Simulation summary

Q: What does r²SCAN give for a (20-21) slab of alpha-quartz-type BeF2?
A: The surface energy is 0.82 J/m².